Calculated properties

## C16H20Cl2FeMnN6O2 (space group P-1)
r²SCAN+rVV10 results
energy above hull: 219 meV/atom
cohesive energy: 4.71 eV/atom
density: 1.83 g/cm³

## Mg2Co3O8 (space group P-1)
r²SCAN+U results
mean Bader basin volume (Mg): 5.0 Å³
mean Bader basin volume (Co): 6.5 Å³
mean Bader basin volume (O): 12.0 Å³

## CaY2MoO6 (space group P1)
r²SCAN+U results
volume: 14 Å³ per atom

## hexagonal La2O3 (space group P-3m1), Zr on La's site next to interstitial H
PBE0 results
metastable transition level above valence band (0/-1): 5.32 eV
metastable transition level above valence band (-1/-2): 5.22 eV

## K3Na2OsO6 (space group C2/m)
DFT-r2SCAN results
volume: 14 Å³ per atom

## Sc2Pt2Al (space group C2/c)
DFT-r2SCAN results
resistivity times mean free path along worst axis: 32.8 ×10⁻¹⁶ Ω m²

## stannite-type CuMn2InSe4 (space group I-42m), under biaxial strain of -2.25% in the (001) plane, other dimensions fixed
DFT-PBEsol results
lowest optical phonon at the zone centre (negative if imaginary): 44.65 cm⁻¹

## Sc4PbC2Bi (space group P-6m2)
DFT-r2SCAN results
absorption of a small sphere in water (400 to 700 nm): 17 μm²/μm³
absorption of a small sphere in water (700 to 1350 nm): 5.4 μm²/μm³